r²SCAN gives triclinic Pd₃(AsO₄)₂(111̄) surface [P1̄] (O termination above O and As) an empty surface states below conduction bottom of 0.87 eV and a tensile surface stress averaged over directions of 0.2 N/m.